Within GGA-PBEsol, InAuCuSn [P3m1] is found to have an ab-plane ρ × λ of 9.609 10⁻¹⁶ Ω m² and a ρ_0λ along c of 13.12 10⁻¹⁶ Ω m².
β-Sn [#141] (+1.6% biaxial strain in the (001) plane) was studied in GGA-PBEsol, where its ab-plane ρ × λ equals 7.794 10⁻¹⁶ Ω m², its ρ_0λ along c equals 9.124 10⁻¹⁶ Ω m² and its mean in-plane stress σ_∥ (positive = tensile) equals 1.154 GPa.
Within r²SCAN, MoRu [#166] is found to have an ab-plane ρ × λ of 4.213 10⁻¹⁶ Ω m² and a ρ_0λ along c of 6.135 10⁻¹⁶ Ω m².
GaRu₂Ta₃ [#123] was studied in GGA-PBEsol, where its ab-plane ρ × λ equals 9.586 10⁻¹⁶ Ω m², its ρ_0λ along c equals 24.95 10⁻¹⁶ Ω m², its Poisson's ratio (Hill) equals 0.340, its v_L (polycrystal) equals 4.644 km s⁻¹, its aggregate shear-wave velocity V_S equals 2.289 km s⁻¹ and its Debye temperature from elastic constants equals 304.6 K.
TaRuRhAl [P4mm] was studied in r²SCAN, where its ab-plane ρ × λ equals 11.60 10⁻¹⁶ Ω m² and its ρ_0λ along c equals 9.032 10⁻¹⁶ Ω m².
Within AM05, In [#139] (+0.5% biaxial strain in the (001) plane) is found to have an ab-plane ρ × λ of 6.938 10⁻¹⁶ Ω m², a ρ_0λ along c of 7.541 10⁻¹⁶ Ω m², a strain energy of 0.070 meV/atom and a mean in-plane stress σ_∥ (positive = tensile) of 0.185 GPa.
dhcp Ag (at 7.5 GPa) was studied in r²SCAN, where its ab-plane ρ × λ equals 8.298 10⁻¹⁶ Ω m² and its ρ_0λ along c equals 8.519 10⁻¹⁶ Ω m².
ZrV2C3 [I4/mmm] was studied in r²SCAN, where its ab-plane ρ × λ equals 8.849 10⁻¹⁶ Ω m², its ρ_0λ along c equals 8.327 10⁻¹⁶ Ω m², its Poisson's ratio (Hill) equals 0.216, its v_L (polycrystal) equals 9.060 km s⁻¹, its aggregate shear-wave velocity V_S equals 5.451 km s⁻¹ and its Debye temperature from elastic constants equals 821.5 K.
bcc Rb (+1.6% biaxial strain in the (001) plane) was studied in GGA-PBEsol, where its ab-plane ρ × λ equals 24.81 10⁻¹⁶ Ω m² and its ρ_0λ along c equals 24.79 10⁻¹⁶ Ω m².
RuNi [#166] was studied in GGA-PBE, where its ab-plane ρ × λ equals 4.495 10⁻¹⁶ Ω m² and its ρ_0λ along c equals 4.881 10⁻¹⁶ Ω m².
Within GGA-PBEsol, IrRu [#123] is found to have an ab-plane ρ × λ of 3.869 10⁻¹⁶ Ω m², a ρ_0λ along c of 4.050 10⁻¹⁶ Ω m², a Poisson's ratio (Hill) of 0.227, a v_L (polycrystal) of 6.265 km s⁻¹, an aggregate shear-wave velocity V_S of 3.723 km s⁻¹ and a Debye temperature from elastic constants of 513.3 K.
B32 InNa (-1.2% biaxial strain in the (001) plane) was studied in GGA-PBEsol, where its ab-plane ρ × λ equals 30.69 10⁻¹⁶ Ω m², its ρ_0λ along c equals 26.42 10⁻¹⁶ Ω m², its strain energy equals 0.552 meV/atom and its mean in-plane stress σ_∥ (positive = tensile) equals -0.335 GPa.
Within GGA-PBE, hcp Mg [P63/mmc] (at 8 GPa) is found to have an ab-plane ρ × λ of 9.937 10⁻¹⁶ Ω m² and a ρ_0λ along c of 9.056 10⁻¹⁶ Ω m².
Within PW91, alpha-Ti [#194] (+1.5% biaxial strain in the (0001) plane) is found to have an ab-plane ρ × λ of 11.96 10⁻¹⁶ Ω m², a ρ_0λ along c of 10.78 10⁻¹⁶ Ω m², a strain energy of 3.730 meV/atom and a mean in-plane stress σ_∥ (positive = tensile) of 2.778 GPa.
Os [#194] was studied in LDA, where its ab-plane ρ × λ equals 6.311 10⁻¹⁶ Ω m² and its ρ_0λ along c equals 4.313 10⁻¹⁶ Ω m².
B2 ZnAu [#221] (+1% uniaxial strain along [111]) was studied in GGA-PBEsol, where its ab-plane ρ × λ equals 8.160 10⁻¹⁶ Ω m², its ρ_0λ along c equals 8.024 10⁻¹⁶ Ω m², its strain energy equals 0.816 meV/atom and its longitudinal stress in uniaxial tension (+) or compression (−) equals 1.639 GPa.